Computed values

At the HSE06 hybrid DFT level, NiCo$_{3}$Si$_{2}$ (P$\bar{4}$m2) shows a conventional cell volume of 69.96 Å³ and a number of atoms in the cell of 6.